Mg<sub>12</sub>Pt<sub>9</sub>Zn<sub>4</sub> in F-43m | r2SCAN meta-GGA | cell volume (100 atoms) 1681 Å³ | volume per atom 16.81 Å³
Sr3Nb2HfO9 in P-3m1 | SevenNet-l3i5 (machine-learned potential) | cell volume 207.8 Å³ | number of atoms in the cell 15
Ti<sub>2</sub>Te in P6<sub>3</sub>/mmc | optB88-vdW | cell volume 123.5 Å³ | number of formula units Z 2 | volume per atom 20.59 Å³
In5AlAs6 in P3m1 | HISS | cell volume (12 atoms) 323.7 Å³
MnO<sub>2</sub> in P2<sub>1</sub>/c | r2SCAN meta-GGA | cell volume 162.9 Å³ | number of atoms in the cell 18
In<sub>24</sub>Al<sub>7</sub>SbP<sub>32</sub> in P-43m | HSEsol | cell volume 1539 Å³ | number of formula units Z 1
PbGe<sub>7</sub> in I-42m | r2SCAN meta-GGA | cell volume 397.4 Å³ | number of atoms in the cell 16
SnPbSi in Imm2 | r2SCAN meta-GGA | cell volume (12 atoms) 377.2 Å³